Computed values

crystal & symmetry & method & remark & result \\
\hline
ScPd$_{4}$Au & Cmmm & r²SCAN & - & cell volume (Z = 2) 190.4 Å³; volume per atom 15.87 Å³ \\
ordered CaI$_{0.5}$Cl$_{1.5}$ & Cm & rVV10 & - & unit cell volume 753.6 Å³; number of atoms in the cell 24 \\
Nb2MoNi & Fm-3m & HSE06 & doubtful: a missing or small moment may come from starting with too little spin, or none & unit cell volume 247.4 Å³; number of atoms in the cell 16; volume per atom 15.46 Å³ \\
BaPdS$_{2}$ & Cmcm & r²SCAN & - & unit cell volume (16 atoms) 413.8 Å³; volume per atom 25.86 Å³ \\
Ag$_{2}$PtNi & P3m1 & SevenNet-0 (machine-learned potential) & - & unit cell volume (Z = 1) 62.26 Å³ \\
Sr$_{2}$Ru$_{3}$O$_{10}$ & C2/m & PBE & - & cell volume 412.5 Å³; number of atoms in the cell 30; volume per atom 13.75 Å³ \\
LuTiN$_{2}$ & R$\bar{3}$m & r²SCAN & - & volume of the conventional unit cell (hexagonal axes, Z = 3) 133.8 Å³ \\
Mg$_{5}$Zn$_{2}$Se$_{3}$Te$_{4}$ & R3m & HSE06 & - & cell volume V (hexagonal axes) 1223 Å³; number of formula units Z 3 \\
ZnMn$_{2}$PN$_{4}$ & I$\bar{4}$2m & r²SCAN & - & unit cell volume 174.4 Å³; number of formula units Z 2 \\
Pd$_{6}$TlBBi & P$\bar{6}$ & PBEsol & - & unit cell volume 141.5 Å³; number of formula units Z 1 \\
GeHf$_{2}$N$_{4}$ & P2$_{1}$/m & PET-OMat-S (machine-learned potential) & - & volume of the unit cell 208.8 Å³; number of atoms in the cell 14 \\
RaSrTi2O6 & P4/mmm & HSE06 & - & cell volume 124.5 Å³; number of formula units Z 1; volume per atom 12.45 Å³ \\
MgCuZn2Se4 & I-42m & MACE-MPA-0 (machine-learned potential) & - & unit cell volume 388.6 Å³; number of atoms in the cell 16 \\
vanadium(II) iodide & Pnma & r2SCAN+rVV10 & - & unit-cell volume 378.6 Å³; number of formula units Z 4 \\
Y$_{2}$CrMoCSi$_{2}$ & Cm & PET-OMat-S (machine-learned potential) & - & volume of the unit cell 234.1 Å³; number of formula units Z 2; volume per atom 16.72 Å³ \\
K2MnCl2F4 & I4/mmm & r2SCAN+U+rVV10 & - & unit-cell volume (Z = 2) 369.0 Å³ \\